Computed values

amorphous aluminum-silicon-oxygen (25 at.% Al, 12.5 at.% Si and 62.5 at.% O), H<sub>O</sub> defect, mean over sites, Fermi level at the valence band's top, against H2 molecules and O2 molecules by DFT-HSE06 (remark: this method failed its lab check; a learned potential made the glass; HSE06 spreads holes too much in silica) → formation energy (charge +1) 1.79 eV, formation energy (charge 0) 6.80 eV
amorphous lanthanum-aluminum-oxygen (20 at.% La, 20 at.% Al and 60 at.% O), H<sub>i</sub> defect, mean over sites, Fermi level at the valence band's top, against H2 molecules by DFT-HSE06 (remark: this method failed its lab check; a learned potential made the glass) → formation energy (charge +1) -3.19 eV, formation energy (charge 0) 1.57 eV, formation energy (charge -1) 3.95 eV
amorphous strontium-titanium-oxygen (20 at.% Sr, 20 at.% Ti and 60 at.% O), O<sub>i</sub> defect, mean over sites, Fermi level at the valence band's top, against O2 molecules by DFT-r2SCAN (remark: the same calculation in HSE06 failed its lab check; a learned potential made the glass) → formation energy (charge +1) -0.22 eV, formation energy (charge 0) 0.30 eV, formation energy (charge -1) 1.80 eV, formation energy (charge -2) 2.67 eV
amorphous germanium-oxygen (33.3 at.% Ge and 66.7 at.% O), W<sub>Ge</sub> defect, mean over sites, Fermi level at the valence band's top, against bcc W and Ge by DFT-r2SCAN (remark: the same calculation in HSE06 failed its lab check; a learned potential made the glass) → formation energy (charge +2) -4.48 eV, formation energy (charge +1) -2.43 eV, formation energy (charge 0) -0.19 eV, formation energy (charge -1) 3.94 eV
amorphous SiO2, interstitial Na, mean over sites, Fermi level at the valence band's top, against bcc Na by DFT-r2SCAN (remark: the same calculation in HSE06 failed its lab check; a learned potential made the glass) → formation energy (charge +1) -4.89 eV, formation energy (charge 0) 0.96 eV
amorphous titanium-oxygen (33.3 at.% Ti and 66.7 at.% O), Cr<sub>Ti</sub> defect, mean over sites, Fermi level at the valence band's top, against bcc Cr and ω-Ti by DFT-r2SCAN (remark: the same calculation in HSE06 failed its lab check; a learned potential made the glass) → formation energy (charge +2) 1.59 eV, formation energy (charge +1) 2.55 eV, formation energy (charge 0) 3.85 eV, formation energy (charge -1) 5.50 eV, formation energy (charge -2) 8.40 eV
rock-salt NaI, neutral v<sub>I</sub> defect, net charge 0, unpaired electrons: 1 by RPA+ on r2SCAN's orbitals (remark: this method missed its lab check) → formation energy (against half a free I2 molecule) 4.17 eV
amorphous tantalum-oxygen (28.6 at.% Ta and 71.4 at.% O), Lu<sub>Ta</sub> defect, mean over sites, Fermi level at the valence band's top, against hcp Lu and bcc Ta by DFT-r2SCAN (remark: the same calculation in HSE06 failed its lab check; a learned potential made the glass) → formation energy (charge 0) 2.29 eV, formation energy (charge -1) 3.63 eV, formation energy (charge -2) 4.37 eV
amorphous tellurium-oxygen (33.3 at.% Te and 66.7 at.% O), O<sub>i</sub> defect, mean over sites, Fermi level at the valence band's top, against O2 molecules by DFT-HSE06 (remark: this method failed its lab check; a learned potential made the glass) → formation energy (charge 0) 0.22 eV, formation energy (charge -1) 2.38 eV, formation energy (charge -2) 3.39 eV
amorphous HfSiO4, As on O's site, mean over sites, Fermi level at the valence band's top, against black As and O2 molecules by DFT-r2SCAN (remark: the same calculation in HSE06 failed its lab check; a learned potential made the glass) → formation energy (charge +1) 4.55 eV, formation energy (charge 0) 6.94 eV, formation energy (charge -1) 9.91 eV
Y2O3, neutral O vacancy, bixbyite, charge 0 by RPA+ on r2SCAN's orbitals (remark: this method missed its lab check) → formation energy (against half a free O2 molecule) 6.99 eV
amorphous Si<sub>3</sub>N<sub>4</sub>, C<sub>Si</sub> defect, mean over sites, Fermi level at the valence band's top, against graphite and Si by DFT-r2SCAN (remark: the same calculation in HSE06 failed its lab check in oxides; a learned potential made the glass) → formation energy (charge +1) 4.41 eV, formation energy (charge 0) 4.45 eV, formation energy (charge -1) 6.72 eV, formation energy (charge -2) 8.47 eV
amorphous gallium-oxygen (40 at.% Ga and 60 at.% O), Zr<sub>Ga</sub> defect, mean over sites, Fermi level at the valence band's top, against ω-Zr and α-Ga by DFT-r2SCAN (remark: the same calculation in HSE06 failed its lab check; a learned potential made the glass; only 2 of 6 sites gave a value) → formation energy (charge -1) 0.33 eV